Computed values

Crystal & Space group & Method & Result \\
\hline
Li₂MnGeO₄ & Pmn2₁ & Boltzmann equation in the hybrid HSE06 & fractional contribution of the wave-like channel to κph at T = 300 K (BTE, HSE06 force constants) 2.50 %; HSE06 mean relative line width of the phonon modes at 300 K from the Peierls-Boltzmann equation 1.41 % \\
BeCo₂O₄ & Imma & Boltzmann equation in the hybrid HSE06 & fractional contribution of the wave-like channel to κph at T = 300 K (BTE, HSE06 force constants) 1.74 %; ratio of κL along the most conductive direction to that along the least conductive at 300 K (Boltzmann transport, HSE06) 1.30; lowest principal lattice thermal conductivity κ_lat at T = 300 K with the HSE06 hybrid functional 33.3 W/mK; HSE06 mean relative line width of the phonon modes at 300 K from the Peierls-Boltzmann equation 0.39 %; mean phonon thermal conductivity at 300 K from Boltzmann transport with the HSE06 hybrid functional 37.62 W/mK \\